According to HSE06, Al1 Ge4 In3 O14 (R3̄m) has a unit cell volume (hexagonal axes, 66 atoms) of 667.6 Å³.
According to PET-MAD-S 1.6 (machine-learned potential), NaCl-type SnAs has a unit cell volume of 191.2 Å³, a number of formula units Z of 4 and a volume per atom of 23.90 Å³.
At the EAM (force field) level, Al1 Co1 Pt1 (Pnma) shows a unit cell volume (12 atoms) of 164.7 Å³.
According to r2SCAN, C2 Nb1 Ta2 (R3̄m) has a unit cell volume (hexagonal axes, Z = 3) of 192.0 Å³.
At the r2SCAN level, Ge1 Li2 S3 (Cmc2₁) shows a unit cell volume of 490.3 Å³, a number of formula units Z of 4 and a volume per atom of 20.43 Å³.
According to PET-OMat-S (machine-learned potential), Mg1 Mn1 O2 (P3m1) (remark: not the ground state) has a unit cell volume of 53.00 Å³, a number of atoms in the cell of 4 and a volume per atom of 13.25 Å³.
At the PBE level, S4 Sn1 Ta1 (Cmmm) shows a unit cell volume (Z = 2) of 276.6 Å³ and a volume per atom of 23.05 Å³.
According to PBE, Al1 In1 N2 (P3m1) has a unit cell volume of 53.10 Å³ and a number of atoms in the cell of 4.